Computed values

| compound | symmetry | functional | remark | result |
|---|---|---|---|---|
| Nb3Fe8In | P3m1, trigonal | r²SCAN | - | log moment slope with log volume 1.27; hydrostatic bulk modulus 154 GPa |
| Pt5Au | P4/mmm, tetragonal | r²SCAN | - | log moment slope with log volume 6.89; hydrostatic bulk modulus 240 GPa |
| Sr4Ti4O11 | Amm2 | r2SCAN+U | - | log moment slope with log volume 0.47; hydrostatic bulk modulus 147 GPa |
| La2MnPd3As4 | P-4m2 | r²SCAN | - | log moment slope with log volume 0.47 |
| La7Ge3 | P6_3mc, hexagonal | r²SCAN | - | log moment slope with log volume 1.73; hydrostatic bulk modulus 41.1 GPa |
| orthoferrite TmFeO3 | - | r2SCAN+U | 4f moments left out | log moment slope with log volume 0.13; hydrostatic bulk modulus 198 GPa |
| CrNi9In2 | P4/mmm, tetragonal | r²SCAN | - | log moment slope with log volume 2.54; hydrostatic bulk modulus 179 GPa |
| CrPd5Se | P4/mmm, tetragonal | r²SCAN | - | log moment slope with log volume 0.32; hydrostatic bulk modulus 147 GPa |
| V3Pt5 | P4/mmm, tetragonal | r²SCAN | - | log moment slope with log volume 5.52; hydrostatic bulk modulus 240 GPa |
| Co2TaTe2 | Pnma, orthorhombic | r2SCAN+rVV10 | - | log moment slope with log volume 0.71; hydrostatic bulk modulus 40.5 GPa |
| NbVAl | Imma, orthorhombic | r²SCAN | - | log moment slope with log volume 7.58; hydrostatic bulk modulus 152 GPa |
| Y4FeBi | C2/c, monoclinic | r²SCAN | - | log moment slope with log volume 0.35; hydrostatic bulk modulus 43.9 GPa |
| VPd5Au2 | I4/mmm, tetragonal | r²SCAN | - | log moment slope with log volume 1.79; hydrostatic bulk modulus 174 GPa |
| Fe2Pd8Au | C2/m, monoclinic | r²SCAN | - | log moment slope with log volume 0.10; hydrostatic bulk modulus 175 GPa |
| VCo2Pt6 | Fmmm | r²SCAN | - | log moment slope with log volume 1.05; hydrostatic bulk modulus 239 GPa |
| MnPdTe | F-43m | r²SCAN | - | log moment slope with log volume 0.19; hydrostatic bulk modulus 89.4 GPa |
| MnPt9Zn2 | P4/mmm, tetragonal | r²SCAN | - | log moment slope with log volume 0.48; hydrostatic bulk modulus 232 GPa |
| CrNiIr | P21/m | r²SCAN | - | log moment slope with log volume 3.20; hydrostatic bulk modulus 216 GPa |
| Y2GaAl2 | C2/m, monoclinic | r²SCAN | - | log moment slope with log volume 0.36; hydrostatic bulk modulus 74.5 GPa |
| YCoC2 | Cc, monoclinic | r²SCAN | - | log moment slope with log volume 4.80; hydrostatic bulk modulus 180 GPa |
| GaTa4Te4S4 | F-43m | r2SCAN+rVV10 | - | log moment slope with log volume 1.60; hydrostatic bulk modulus 63.9 GPa |
| CeNi9Ge4 | I4/mcm, tetragonal | r²SCAN | - | log moment slope with log volume 1.17; hydrostatic bulk modulus 171 GPa |
| CrPd3Au2 | Cmmm, orthorhombic | r²SCAN | - | log moment slope with log volume 0.49; hydrostatic bulk modulus 161 GPa |
| ScZr2P | Cmcm | r²SCAN | - | log moment slope with log volume 3.11; hydrostatic bulk modulus 101 GPa |